Calculated properties

Within PET-OMAD-S (machine-learned potential), Ag₃AuSe₂ (#155) is found to have a wavenumber of the lowest-lying optical phonon at the Brillouin zone centre (negative if imaginary) of 52.01 1/cm.

ScAlN₂ (#166) (5 GPa) was studied in GAM, where its wavenumber of the lowest-lying optical phonon at the Brillouin zone centre (negative if imaginary) equals 192.6 1/cm.

4H-zinc(II) sulfide (ε_biax = +1% in the (11-20) plane) was studied in Stillinger-Weber (force field), where its E_strained − E_unstrained equals 1.180 meV per atom and its avg. in-plane stress (+ = tension) equals 0.945 GPa.

Within r²SCAN, WNi6Al (P4/mmm) is found to have a compression modulus of 228 GPa.

Rhenium substituting for gallium (Re_Ga) in amorphous O₀.₅₇₁₄In₀.₁₄₂₉Ga₀.₁₄₂₉Zn₀.₁₄₂₉ was studied in HSE (remark: this method missed its lab check; a learned potential made the glass), where its std. dev. over sites, vertical level vs. VBM, +2 → +3 equals 0.46 eV, its std. dev. over sites, vertical level vs. VBM, +1 → +2 equals 0.43 eV and its std. dev. over sites, vertical level vs. VBM, 0 → +1 equals 0.26 eV.

LiLuF4 (I41/a) was studied in HSE, where its calculated VBM–CBM gap equals 10.07 eV. In the lab, it shows a band gap of 11.0 eV (scheelite).

orthorhombic silver indium disulfide was studied in r²SCAN, where its elastic stiffness C11 equals 77.2 GPa, its elastic stiffness C12 equals 49.8 GPa, its elastic stiffness C13 equals 44.4 GPa, its elastic stiffness C22 equals 77.0 GPa, its elastic stiffness C23 equals 45.1 GPa and its elastic stiffness C33 equals 92.7 GPa.

PtV2Te6 (C2/m) was studied in r2SCAN+rVV10, where its minimum Pt–Te interatomic distance equals 2.60 Å and its minimum V–Te interatomic distance equals 2.72 Å.

TaAsO₄ (#2) was studied in r²SCAN, where its VB1–VB2 splitting equals 0.28 eV.

freieslebenite AgPbSbS₃ was studied in r²SCAN, where its energy above the convex hull equals 48 meV per atom, its cohesive energy Ec equals 3.20 eV per atom, its density equals 6.08 g/cm³ and its E_form (SOC) equals -0.306 eV per atom. When it is measured, the density is 6.3 g/cm³ (freieslebenite).

Ca₂Ti₃O₈ (#12) was studied in HSEsol, where its static k value equals 33.9.

Within HSE, interstitial Ag in amorphous WO3 (mean over sites) (remark: this method missed its lab check; a learned potential made the glass; only 1 of 6 sites gave a value) is found to have a vertical charge transition level above the VBM, charge +2 to +3 of -0.37 eV and an E_CBM − ε_vert(+2→+3) of 4.23 eV.

TiMo₅Ga₂ (#115) was studied in r²SCAN (remark: metallic, and in good metals electrons carry most of the heat), where its B/G ratio equals 2.02, its longitudinal wave speed cL equals 6.35 km s⁻¹, its transverse sound velocity equals 3.47 km s⁻¹, its average speed of sound equals 3.87 km s⁻¹, its θD equals 465 K and its minimum lattice thermal conductivity equals 1.2 W m⁻¹ K⁻¹.

Zr₃Pd₄Bi₄ (#121) was studied in r²SCAN, where its vib. free energy (50 K) equals 23 meV per atom, its vib. free energy (100 K) equals 18 meV per atom, its vib. free energy (200 K) equals -6 meV per atom, its vib. free energy (298 K) equals -42 meV per atom, its vib. free energy (600 K) equals -194 meV per atom and its vib. free energy (1000 K) equals -457 meV per atom.

The magnesium–magnesium complex (Mg_Si–Mg_Si) in α-quartz silicon(IV) oxide (#154) was studied in r²SCAN (remark: Mg_Si–Mg_Si(-3) may not be converged; Mg_Si–Mg_Si can rearrange into a lower defect), where its E(3-/2-) - E_VBM equals 3.78 eV.

Within r²SCAN, La3Sc (Pm-3m) is found to have an elastic stiffness C11 of 48.7 GPa, an elastic stiffness C12 of 21.2 GPa and an elastic stiffness C44 of 24.3 GPa.

Tl₂NpBr₂Cl₄ (#12) was studied in r2SCAN+rVV10 shifted to the HSE06 gap, where its n (E ∥ b, λ = 589 nm) equals 1.98, its n at 589 nm along the indicatrix axis 59° from the crystallographic c axis equals 2.00 and its principal refractive index at 589 nm (23° from a) equals 2.00.

Within HSE, potassium trifluoromanganate (KMnF₃) (#140) is found to have a calculated VBM–CBM gap of 5.20 eV.

AtCl3 (Cmc21) was studied in r2SCAN+rVV10, where its b-axis electron effective mass equals 1.2 mₑ, its effective electron mass in the c direction equals 1.2 mₑ and its electron m* (∥ a) equals 6.8 mₑ.

Within r²SCAN, Sc₂Co₃Si₅ (#15) is found to have a density of 4.99 g/cm³, an energy relative to competing phases of -3 meV per atom, a cohesive energy Ec of 5.24 eV per atom and a N(EF) of 0.28 per eV per atom.

Sc₂MgPd₄Zn (#166) was studied in r²SCAN, where its average volume per atom equals 16.3 Å³/atom.

Within r²SCAN, La12Ni2Ir5 (C2/m) is found to have an electric field gradient Vzz at Ni of -7.55 ×10²¹ V/m², a η of the EFG at Ni of 0.73, a magnitude of CQ(Ni) of 29.6 MHz and a Ni NQR frequency ν_NQR (highest line) of 16.1 MHz.

ScPd₅Au₆ (#71) was studied in r²SCAN, where its ΔHf equals -0.35 eV per atom.

Within r²SCAN, SrPd2Si2 (I4/mmm) is found to have a ρ × λ (worst axis) of 11.9 ×10⁻¹⁶ Ω m².